Calculated properties

compound & functional & result \\
\hline
BaSnO$_{3}$(100) (Pm$\bar{3}$m) deposited on LaP(100) (Fm$\bar{3}$m) & r2SCAN+rVV10 with HSE06 band edges & valence band offset of the film with respect to the substrate -3.00 eV; conduction band offset of the film with respect to the substrate -0.494 eV \\
Fm-3m PbF2(111) on P63/mmc YSF(0001) & r2SCAN+rVV10 with HSE06 band edges & valence band offset of the film with respect to the substrate -1.21 eV; conduction band offset of the film with respect to the substrate 0.681 eV \\
F-43m ZnTe(100) on F-43m InAs(100), fit 3 & HSE06 hybrid DFT & valence band offset of the film with respect to the substrate 0.18 eV \\
YAlO$_{3}$(110) (Pnma) deposited on La$_{2}$Si$_{2}$O$_{7}$(001) (P2$_{1}$/c) & r2SCAN+rVV10 with HSE06 band edges & valence band offset of the film with respect to the substrate 0.36 eV; conduction band offset of the film with respect to the substrate 0.77 eV \\